formula & symmetry & theory & bulk modulus B$_{0}$ [GPa] \\
\hline
ordered YAgTe$_{1.5}$S$_{0.5}$ & Cm, no. 8 & r²SCAN+rVV10 & 53 \\
C$_{20}$H$_{26}$N$_{4}$ & P$\bar{1}$, no. 2 & r²SCAN+rVV10 & 13 \\
Pr2B5 & C2/c & r²SCAN & 116 \\
ordered Ta$_{0.5}$Nb$_{2.5}$In & I4/mmm, no. 139 & PET-OMAD-S (machine-learned potential) & 143 \\
Zn$_{2}$GeTe$_{4}$ & I$\bar{4}$, no. 82 & r²SCAN+rVV10 & 38 \\
Ti$_{3}$CoAu & Cmcm, no. 63 & r²SCAN & 137 \\
YZn2Al & Amm2 & PET-OMat-S (machine-learned potential) & 73 \\
V$_{3}$N$_{2}$ & R$\bar{3}$c, no. 167 & MACE-MPA-0 (machine-learned potential) & 257 \\